{"compound": "Ga4SnSe7", "space_group": "Pmn21, orthorhombic", "method": "r2SCAN+rVV10", "number of 4p electrons per selenium atom in filled states": 4.4, "occupied Se 4p band centre relative to the VBM [eV]": -2.49}
{"compound": "Zr6Pd16Al7", "space_group": "Fm-3m, cubic", "method": "r2SCAN", "number of 4d electrons per zirconium atom in filled states": 2.8, "mean energy of the filled zirconium 4d states measured from the Fermi level [eV]": -2.27, "number of 4d electrons per palladium atom in filled states": 9.3, "mean energy of the filled palladium 4d states measured from the Fermi level [eV]": -3.63, "number of 3p electrons per aluminum atom in filled states": 2.3, "mean energy of the filled aluminum 3p states measured from the Fermi level [eV]": -3.39}
{"compound": "Ag7Ga2Al2", "space_group": "Imm2", "method": "r2SCAN", "number of 3p electrons per aluminum atom in filled states": 2.5, "mean energy of the filled aluminum 3p states measured from the Fermi level [eV]": -3.67}
{"compound": "Rb6Au2S", "space_group": "Pnnm", "method": "r2SCAN", "number of 4p electrons per rubidium atom in filled states": 6.0, "mean energy of the filled rubidium 4p states measured from the Fermi level [eV]": -12.96, "number of 5d electrons per gold atom in filled states": 9.9, "mean energy of the filled gold 5d states measured from the Fermi level [eV]": -4.02, "number of 3p electrons per sulfur atom in filled states": 5.4, "mean energy of the filled sulfur 3p states measured from the Fermi level [eV]": -2.11}
{"compound": "chantalite (CaAl2SiO4(OH)4)", "method": "r2SCAN", "number of 2p electrons per oxygen atom in filled states": 5.2, "occupied O 2p band centre relative to the VBM [eV]": -2.65}
{"compound": "SnSb4Se7", "space_group": "P21/m, monoclinic", "method": "r2SCAN+rVV10", "number of 5s electrons per tin atom in filled states": 1.9, "occupied Sn 5s band centre relative to the VBM [eV]": -5.71, "number of 5p electrons per tin atom in filled states": 1.8, "number of 5s electrons per antimony atom in filled states": 1.9, "occupied Sb 5s band centre relative to the VBM [eV]": -8.81, "number of 5p electrons per antimony atom in filled states": 2.5}
{"compound": "Y2Fe6Co6P7", "space_group": "P-6, hexagonal", "method": "r2SCAN", "number of 3p electrons per phosphorus atom in filled states": 3.7, "mean energy of the filled phosphorus 3p states measured from the Fermi level [eV]": -5.32}
{"compound": "LiCuV4O12", "space_group": "C2, monoclinic", "method": "r2SCAN", "number of 3d electrons per copper atom in filled states": 8.8, "occupied Cu 3d band centre relative to the VBM [eV]": -3.60, "number of 3d electrons per vanadium atom in filled states": 2.9, "occupied V 3d band centre relative to the VBM [eV]": -3.23, "number of 2p electrons per oxygen atom in filled states": 4.8, "occupied O 2p band centre relative to the VBM [eV]": -2.28}
{"compound": "BaCuO2 (barium cuprate)", "space_group": "P3121, trigonal", "method": "r2SCAN+U", "number of 5p electrons per barium atom in filled states": 5.9, "occupied Ba 5p band centre relative to the VBM [eV]": -11.41, "number of 3d electrons per copper atom in filled states": 9.2, "occupied Cu 3d band centre relative to the VBM [eV]": -3.68, "number of 2p electrons per oxygen atom in filled states": 5.3, "occupied O 2p band centre relative to the VBM [eV]": -2.37}
{"compound": "CuCoPdS4", "space_group": "Imma, orthorhombic", "method": "r2SCAN", "number of 3d electrons per copper atom in filled states": 9.6, "mean energy of the filled copper 3d states measured from the Fermi level [eV]": -2.56, "number of 4d electrons per palladium atom in filled states": 8.5, "mean energy of the filled palladium 4d states measured from the Fermi level [eV]": -4.47, "number of 3d electrons per cobalt atom in filled states": 7.6, "mean energy of the filled cobalt 3d states measured from the Fermi level [eV]": -2.09}
{"compound": "Fr3LaSb2O6", "space_group": "P-3m1, trigonal", "method": "r2SCAN", "number of 5d electrons per lanthanum atom in filled states": 1.2, "occupied La 5d band centre relative to the VBM [eV]": -2.76, "number of 4f electrons per lanthanum atom in filled states": 0.2, "occupied La 4f band centre relative to the VBM [eV]": -1.68, "number of 5s electrons per antimony atom in filled states": 1.3, "occupied Sb 5s band centre relative to the VBM [eV]": -6.28}
{"compound": "Cu3ReCl2F6", "space_group": "C2/m", "method": "r2SCAN+rVV10", "number of 3d electrons per copper atom in filled states": 9.6, "mean energy of the filled copper 3d states measured from the Fermi level [eV]": -1.38, "number of 5d electrons per rhenium atom in filled states": 4.3, "mean energy of the filled rhenium 5d states measured from the Fermi level [eV]": -4.35, "number of 3p electrons per chlorine atom in filled states": 5.5, "mean energy of the filled chlorine 3p states measured from the Fermi level [eV]": -4.29}
{"compound": "SrCu4S3", "space_group": "Cmcm, orthorhombic", "method": "r2SCAN", "number of 3d electrons per copper atom in filled states": 9.8, "occupied Cu 3d band centre relative to the VBM [eV]": -2.73, "number of 3p electrons per sulfur atom in filled states": 5.1, "occupied S 3p band centre relative to the VBM [eV]": -4.17}
{"compound": "NH4Fe(SO4)2", "space_group": "R3, rhombohedral", "method": "r2SCAN+U+rVV10", "number of 2p electrons per nitrogen atom in filled states": 4.2, "occupied N 2p band centre relative to the VBM [eV]": -6.49, "number of 1s electrons per hydrogen atom in filled states": 0.5, "occupied H 1s band centre relative to the VBM [eV]": -6.61, "number of 3d electrons per iron atom in filled states": 5.6, "occupied Fe 3d band centre relative to the VBM [eV]": -5.84}
{"compound": "La4AgGeN", "space_group": "Cmcm, orthorhombic", "method": "r2SCAN", "number of 5d electrons per lanthanum atom in filled states": 1.9, "mean energy of the filled lanthanum 5d states measured from the Fermi level [eV]": -1.74, "number of 4f electrons per lanthanum atom in filled states": 0.2, "mean energy of the filled lanthanum 4f states measured from the Fermi level [eV]": -1.81, "number of 4d electrons per silver atom in filled states": 9.7, "mean energy of the filled silver 4d states measured from the Fermi level [eV]": -5.05}
{"compound": "C10H12Cl2CuO6", "space_group": "C2/c, monoclinic", "method": "r2SCAN+rVV10", "number of 2p electrons per oxygen atom in filled states": 4.7, "occupied O 2p band centre relative to the VBM [eV]": -4.75, "number of 3p electrons per chlorine atom in filled states": 5.0, "occupied Cl 3p band centre relative to the VBM [eV]": -3.76}
{"compound": "Mn2Pd9Sb", "space_group": "P4/mmm", "method": "r2SCAN", "number of 3d electrons per manganese atom in filled states": 5.4, "mean energy of the filled manganese 3d states measured from the Fermi level [eV]": -2.94, "number of 4d electrons per palladium atom in filled states": 9.4, "mean energy of the filled palladium 4d states measured from the Fermi level [eV]": -2.73, "number of 5s electrons per antimony atom in filled states": 1.6, "mean energy of the filled antimony 5s states measured from the Fermi level [eV]": -9.85}
{"compound": "Y3Pd2Ge3", "space_group": "Cmcm, orthorhombic", "method": "r2SCAN", "number of 4d electrons per yttrium atom in filled states": 2.0, "mean energy of the filled yttrium 4d states measured from the Fermi level [eV]": -2.51, "number of 4d electrons per palladium atom in filled states": 9.2, "mean energy of the filled palladium 4d states measured from the Fermi level [eV]": -3.62, "number of 4s electrons per germanium atom in filled states": 1.4, "mean energy of the filled germanium 4s states measured from the Fermi level [eV]": -8.87}
{"compound": "ZrRh3In2", "space_group": "Cmmm, orthorhombic", "method": "r2SCAN", "number of 5p electrons per indium atom in filled states": 2.1, "mean energy of the filled indium 5p states measured from the Fermi level [eV]": -3.91}
{"compound": "Cs3La(AsO4)2", "space_group": "P-3m1, trigonal", "method": "r2SCAN", "number of 5p electrons per cesium atom in filled states": 5.9, "occupied Cs 5p band centre relative to the VBM [eV]": -6.44, "number of 5d electrons per lanthanum atom in filled states": 1.2, "occupied La 5d band centre relative to the VBM [eV]": -2.88, "number of 4f electrons per lanthanum atom in filled states": 0.2, "occupied La 4f band centre relative to the VBM [eV]": -1.77}
{"compound": "Cs2NaRuF6", "space_group": "Fm-3m, cubic", "method": "r2SCAN", "number of 5p electrons per cesium atom in filled states": 5.9, "occupied Cs 5p band centre relative to the VBM [eV]": -7.70, "number of 4d electrons per ruthenium atom in filled states": 6.1, "occupied Ru 4d band centre relative to the VBM [eV]": -2.28, "number of 2p electrons per fluorine atom in filled states": 5.7, "occupied F 2p band centre relative to the VBM [eV]": -4.95}
{"compound": "Hf5N4", "space_group": "R-3m, rhombohedral", "method": "r2SCAN", "number of 5d electrons per hafnium atom in filled states": 2.5, "mean energy of the filled hafnium 5d states measured from the Fermi level [eV]": -3.76, "number of 2p electrons per nitrogen atom in filled states": 4.1, "mean energy of the filled nitrogen 2p states measured from the Fermi level [eV]": -5.83}
{"compound": "Mn2PdPt3", "space_group": "Pmc21, orthorhombic", "method": "r2SCAN", "number of 3d electrons per manganese atom in filled states": 5.4, "mean energy of the filled manganese 3d states measured from the Fermi level [eV]": -3.18, "number of 4d electrons per palladium atom in filled states": 9.4, "mean energy of the filled palladium 4d states measured from the Fermi level [eV]": -3.01, "number of 5d electrons per platinum atom in filled states": 9.1, "mean energy of the filled platinum 5d states measured from the Fermi level [eV]": -3.37}
{"compound": "RbY(SeO4)2", "space_group": "P-3", "method": "r2SCAN", "number of 4p electrons per rubidium atom in filled states": 6.0, "occupied Rb 4p band centre relative to the VBM [eV]": -7.76, "number of 4d electrons per yttrium atom in filled states": 1.1, "occupied Y 4d band centre relative to the VBM [eV]": -3.07, "number of 4p electrons per selenium atom in filled states": 1.4, "occupied Se 4p band centre relative to the VBM [eV]": -5.03}
{"compound": "Ta5VSb2", "space_group": "P-4m2, tetragonal", "method": "r2SCAN", "number of 5p electrons per antimony atom in filled states": 3.4, "mean energy of the filled antimony 5p states measured from the Fermi level [eV]": -4.69}
{"compound": "Tm(HCO2)3 (thulium(III) formate)", "space_group": "R3m, rhombohedral", "method": "r2SCAN", "number of 2p electrons per oxygen atom in filled states": 4.7, "occupied O 2p band centre relative to the VBM [eV]": -3.33}
{"compound": "Ba3Mn2HfO9", "space_group": "P63/mmc, hexagonal", "method": "r2SCAN+U", "number of 5p electrons per barium atom in filled states": 5.9, "occupied Ba 5p band centre relative to the VBM [eV]": -10.39, "number of 3d electrons per manganese atom in filled states": 4.8, "occupied Mn 3d band centre relative to the VBM [eV]": -3.65, "number of 5d electrons per hafnium atom in filled states": 1.9, "occupied Hf 5d band centre relative to the VBM [eV]": -3.03}
{"compound": "orthoferrite TmFeO3", "method": "r2SCAN+U", "number of 5d electrons per thulium atom in filled states": 1.2, "occupied Tm 5d band centre relative to the VBM [eV]": -3.19, "number of 3d electrons per iron atom in filled states": 5.7, "occupied Fe 3d band centre relative to the VBM [eV]": -5.43, "number of 2p electrons per oxygen atom in filled states": 5.1, "occupied O 2p band centre relative to the VBM [eV]": -2.54}
{"compound": "WPd3Pt12", "space_group": "P4/mmm, tetragonal", "method": "r2SCAN", "number of 5d electrons per tungsten atom in filled states": 4.7, "mean energy of the filled tungsten 5d states measured from the Fermi level [eV]": -4.12, "number of 4d electrons per palladium atom in filled states": 9.2, "mean energy of the filled palladium 4d states measured from the Fermi level [eV]": -2.76, "number of 5d electrons per platinum atom in filled states": 8.9, "mean energy of the filled platinum 5d states measured from the Fermi level [eV]": -3.52}
{"compound": "Cs6Br5Cl", "space_group": "C2/m", "method": "r2SCAN+rVV10", "number of 5p electrons per cesium atom in filled states": 6.0, "occupied Cs 5p band centre relative to the VBM [eV]": -6.21, "number of 4p electrons per bromine atom in filled states": 5.8, "occupied Br 4p band centre relative to the VBM [eV]": -0.25, "number of 3p electrons per chlorine atom in filled states": 5.8, "occupied Cl 3p band centre relative to the VBM [eV]": -0.62}
{"compound": "HfZr2Sn2", "space_group": "P4/mbm", "method": "r2SCAN", "number of 5d electrons per hafnium atom in filled states": 3.0, "mean energy of the filled hafnium 5d states measured from the Fermi level [eV]": -1.38, "number of 4d electrons per zirconium atom in filled states": 3.2, "mean energy of the filled zirconium 4d states measured from the Fermi level [eV]": -1.70, "number of 5s electrons per tin atom in filled states": 1.3, "mean energy of the filled tin 5s states measured from the Fermi level [eV]": -8.09}
{"compound": "C10H9N3OS", "space_group": "P-1, triclinic", "method": "r2SCAN+rVV10", "number of 2p electrons per carbon atom in filled states": 2.7, "occupied C 2p band centre relative to the VBM [eV]": -5.05, "number of 1s electrons per hydrogen atom in filled states": 0.6, "occupied H 1s band centre relative to the VBM [eV]": -6.53, "number of 2p electrons per oxygen atom in filled states": 4.7, "occupied O 2p band centre relative to the VBM [eV]": -3.54}